First-principles data

We ran r2SCAN+rVV10 on cubic Sr₆Si₂NF (Fm3̄m) and found that its V_zz(Sr) is -5.47 ×10²¹ V/m², its Sr-site field-gradient asymmetry parameter is 0.00, its absolute value of the nuclear quadrupole coupling constant of strontium is 40.3 MHz, its position of the highest-frequency peak in the strontium NQR spectrum is 6.72 MHz, its V_zz(Si) is 0.00 ×10²¹ V/m² and its V_zz(N) is 0.00 ×10²¹ V/m².
We ran r2SCAN+U+rVV10 on monoclinic C₄H₁₄Br₂N₂NiO₆ (P2₁/c) and found that its elastic constant C46 is 0.0 GPa.
We ran r²SCAN on cubic RuNiBa₂O₆ (Fm3̄m) and found that its average on-site plus induced spin moment μ_s per Ni is 1.98 μ_B and its average on-site plus induced spin moment μ_s per Ru is 2 μ_B.
When orthorhombic Sn₂Al₂Sr₂Ba (Immm) is calculated with r²SCAN, the G is 28.3 GPa, the Young's modulus E is 68.2 GPa, the lateral contraction ratio ν is 0.20, the volumetric mass density is 4.31 g/cm³, the bulk modulus −V(∂P/∂V) is 37.9 GPa and the elastic anisotropy (universal index) is 0.11.
When tetragonal Ga₄CuIr₃La₂ (P4̄m2) (+1% biaxial strain in the (110) plane) is calculated with r²SCAN, the lattice parameter a is 4.232 Å, the c is 10.56 Å, the volumetric mass density is 10.51 g/cm³, the ⟨d_NN⟩ is 2.654 Å, the min. La–1NN distance is 3.191 Å and the largest La–ligand distance in the first coordination shell is 3.390 Å.
We ran r2SCAN+rVV10 on monoclinic InBaSe₂ (P2₁/c) and found that its DOS-weighted average of E − E_F over occupied Se 4p states is -2.97 eV.
When Ag2GeS3 (P21/c) is calculated with r2SCAN shifted to the HSE06 gap, the index of refraction at 589 nm for light polarized 6° from the c-axis is 2.64, the refractive index along the b axis at 589 nm is 2.72 and the refractive index at 589 nm for light polarized almost perpendicular to the bc plane is 2.74.
When monoclinic La₆GeAs₃S₂ (C2/m) is calculated with r2SCAN+rVV10, the G is 43.0 GPa, the Young's modulus E is 108 GPa, the lateral contraction ratio ν is 0.25, the volumetric mass density is 5.84 g/cm³, the bulk modulus −V(∂P/∂V) is 72.5 GPa and the elastic anisotropy (universal index) is 1.0.
We ran r2SCAN+SOC on holes in PtIn8O8 (Fm-3m) (remark: The undoped crystal's own electrons and holes change the coefficient by 10 μV/K or more up to 10¹⁸ per cm³ at 900 K, and the second set's often at heavier doping and lower temperature too. Those values hang on the gap, and on giving electrons and holes the same relaxation time. r2SCAN usually makes a gap too narrow. HSE06 gives these bands a gap of 1.66 eV) and found that its 900 K Seebeck coefficient when doped to 1e+18 carriers per cubic centimeter is 214 μV/K, its 900 K Seebeck coefficient when doped to 1e+19 carriers per cubic centimeter is 601 μV/K, its 900 K Seebeck coefficient when doped to 1e+20 carriers per cubic centimeter is 412 μV/K and its 900 K Seebeck coefficient when doped to 1e+21 carriers per cubic centimeter is 210 μV/K.
We ran r²SCAN on tetragonal RhSrGe₃ (I4mm) and found that its ħω_p,a is 4.0 eV and its plasma energy along the c axis is 4.7 eV.
When hexagonal ZnRuY (P6̄m2) is calculated with HSE (remark: doubtful: it includes the strain energy of another functional's geometry), the heat of formation is -0.3 eV per atom.
When orthorhombic TaO₂I (Cmcm) (at 300 K) is calculated with r2SCAN+rVV10, the phonon frequency at which cumulative κ_lat reaches 50% of the total is 76 cm⁻¹ and the phonon frequency at which cumulative κ_lat reaches 90% of the total is 243 cm⁻¹.
We ran r²SCAN on monoclinic ZrCrLi₂S₄ (P2/m) and found that its heat of formation is -1.5 eV per atom.
When orthorhombic Ge₂₄Se₅ (Imm2) is calculated with r²SCAN, the heat of formation is -0.1 eV per atom.
We ran r²SCAN on Zn2SnO4 (Cmmm) and found that its Frohlich constant for electrons is 1.33, its electron polaron binding energy is 68 meV, its electron polaron effective mass is 0.26 m_0, its hole Fröhlich coupling constant is 5.78 and its average LO phonon energy is 50 meV.
When InAl2N3 (P-3m1) (at 3 GPa) is calculated with r²SCAN, the volume is 10 Å3/atom.